{"formula": "HfGe2Si3N8", "sg": "C2, #5", "xc": "rSCAN", "unit cell volume (Z = 2) [Å³]": 305.3}